Calculated properties

Compound; Space group; Theory; Remark; Result
rhombohedral GaSn₃F₉; R3̄; r2SCAN+rVV10; -; atomic volume 16 Å^3/atom
Dy2Hg2Sn; Immm; DFT (r2SCAN); -; "ρ 10.95 g/cc; total DOS at the Fermi energy 0.676 per eV per atom"
HfTi3Al2C2; P3m1; PET-OMat-S (machine-learned potential); without LO-TO splitting; highest optical phonon frequency at Γ 632 cm⁻¹
NaNi2As2; I4/mmm; DFT (r2SCAN); -; "total solar absorptance of a smooth, flat surface 43 %; plasmonic figure of merit −ε′/ε″ at 633 nm 0.16; R(633 nm) 50 %; visible light transmittance of a film 10 nm thick 37 %; reflectance difference between polarizations at 633 nm 9 points; ωp,mid/ωp,max (principal values) 0.90"